Simulation summary

Q: What does CAM-B3LYP give for tetragonal Ga2GeTe (I-42d)?
A: The conventional cell volume (16 atoms) is 427.6 Å³ and the volume per atom is 26.72 Å³.

Task: estimate the r2SCAN+rVV10 result for CsPdBr3 (Pm-3m).
Answer: cell volume V 143.3 Å³, number of atoms in the cell 5 and volume per atom 28.66 Å³

Q: What does PBEsol give for GeS2 (Pnnm)?
A: The unit-cell volume (Z = 2) is 123.0 Å³.

Q: What does GAM give for BaAu2PbTe4 (I222) (remark: doubtful: it relaxed to a cell whose proportions differ from the given one's by over 8%)?
A: The unit cell volume is 652.4 Å³ and the number of formula units Z is 2.

Task: estimate the r²SCAN result for PbGe4S2Te3 (Cm).
Answer: cell volume 532.4 Å³ and number of atoms in the cell 20

Task: estimate the PET-OMat-S (machine-learned potential) result for tetragonal GaH4Li4 (I4/m).
Answer: conventional cell volume (18 atoms) 176.6 Å³

Q: What does BLYP give for tetragonal Cd2GaLiO4 (I-42m)?
A: The unit cell volume (Z = 2) is 237.2 Å³.

Task: estimate the r2SCAN+rVV10 result for tetragonal C2F2O5 (P41212).
Answer: volume of the conventional unit cell 424.1 Å³, number of formula units Z 4 and volume per atom 11.78 Å³

Task: estimate the r²SCAN result for NiVO4 (C2/c).
Answer: volume of the unit cell 265.0 Å³ and number of atoms in the cell 24

Task: estimate the r²SCAN result for tetragonal Ir2TaZn (I4/mmm).
Answer: volume of the unit cell (Z = 2) 118.6 Å³

Q: What does GFN1-xTB (tight binding) give for 1T-tungsten(IV) sulfide?
A: The unit-cell volume is 48.70 Å³, the number of atoms in the cell is 3 and the volume per atom is 16.23 Å³.

Task: estimate the r2SCAN+rVV10 result for CdAlSbS (Pmn21).
Answer: volume of the unit cell 214.5 Å³ and number of atoms in the cell 8

Q: What does MS-PBEl give for NaRbO2 (Imm2)?
A: The unit-cell volume (8 atoms) is 169.0 Å³ and the volume per atom is 21.12 Å³.

Task: estimate the r²SCAN result for tetragonal Al2Mn (P4/mmm) (remark: doubtful).
Answer: unit cell volume 48.81 Å³ and number of formula units Z 1

Task: estimate the PBEsol result for InTaO4 (I41md).
Answer: unit cell volume 295.1 Å³ and number of atoms in the cell 24

Q: What does r²SCAN give for SrMgHf2O6 (P42/nmc)?
A: The cell volume V is 497.2 Å³ and the number of formula units Z is 4.